First-principles data

| Formula | Symmetry | Functional | Result |
|---|---|---|---|
| tetragonal cesium silver calcium telluride CsAgCaTe<sub>2</sub> | I-4m2, no. 119 | r2SCAN | unit-cell volume 376.1 Å³; number of atoms in the cell 10 |
| orthorhombic lead tin oxide PbSnO<sub>2</sub> | Cmc2<sub>1</sub>, no. 36 | LDA | unit-cell volume 269.8 Å³; number of atoms in the cell 16 |
| triclinic titanium vanadium oxide Ti<sub>15</sub>VO<sub>24</sub> | P1, no. 1 | HSE06 | unit-cell volume (40 atoms) 425.6 Å³ |
| orthorhombic Zr<sub>2</sub>TiRh<sub>3</sub> intermetallic | Immm, no. 71 | r2SCAN | unit-cell volume 203.8 Å³; number of formula units Z 2 |
| ZrPdSn | P63/mmc | r2SCAN | unit-cell volume (Z = 2) 115.9 Å³ |
| tetragonal Be<sub>2</sub>TeSe | I-42d, no. 122 | HSE06+D3 | unit-cell volume 299.0 Å³; number of formula units Z 4 |
| perovskite-type NdRh3B | - | PBEsol | unit-cell volume 73.17 Å³; number of formula units Z 1 |
| MoPtNi | Imm2 | SevenNet-0 (machine-learned potential) | unit-cell volume (6 atoms) 83.38 Å³ |
| trigonal aluminum ruthenium molybdenum nitride AlRu<sub>2</sub>MoN<sub>4</sub> | P3m1, no. 156 | PBEsol | unit-cell volume 80.44 Å³; number of atoms in the cell 8 |
| fcc CoH | - | r2SCAN | unit-cell volume 50.04 Å³; number of atoms in the cell 8 |
| monoclinic Rh<sub>2</sub>Pt<sub>2</sub>Cu<sub>3</sub> intermetallic | C2/m, no. 12 | PBEsol | unit-cell volume 184.6 Å³; number of atoms in the cell 14 |
| SnGeS3Se | P1 | LDA | unit-cell volume 146.7 Å³; number of formula units Z 1; volume per atom 24.45 Å³ |